Simulation summary

1. Rb2TiAs2O8 [Pnma]: r2SCAN meta-GGA unit cell volume 959.4 Å³, number of formula units Z 4
2. rocksalt rubidium chloride: r²SCAN+rVV10 unit cell volume 280.6 Å³, number of atoms in the cell 8
3. Rb3CsAg2Bi2 [Pm]: DFT-LDA unit cell volume (8 atoms) 293.9 Å³
4. Ca2ReGeC [Pnma]: GGA-PBE unit cell volume 465.8 Å³, number of atoms in the cell 20, volume per atom 23.29 Å³
5. (NH4)3Fe(PO3F)2F2 [P21/m]: r²SCAN+U+rVV10 unit cell volume (Z = 2) 485.5 Å³
6. BeGaPTe [P3m1]: r²SCAN+rVV10 unit cell volume 84.92 Å³, number of formula units Z 1, volume per atom 21.23 Å³
7. Cu2Nb4O11 [C2/m]: r²SCAN+rVV10 unit cell volume (Z = 2) 464.5 Å³
8. BaPdSb2 [Cmcm]: PET-MAD-S 1.6 (machine-learned potential) unit cell volume (16 atoms) 454.0 Å³, volume per atom 28.37 Å³
9. Y2NiPtAl4 [Amm2]: r2SCAN meta-GGA unit cell volume 295.4 Å³, number of atoms in the cell 16
10. KAl3(SO4)2(OH)6 [R-3m]: r2SCAN meta-GGA unit cell volume (hexagonal axes, Z = 3) 730.1 Å³
11. Ba6Sb2P [P21/c]: r²SCAN+rVV10 unit cell volume 805.3 Å³, number of formula units Z 2, volume per atom 44.74 Å³
12. Cu2AgSnP7 [P21/m]: HSE06 hybrid DFT unit cell volume 409.0 Å³, number of atoms in the cell 22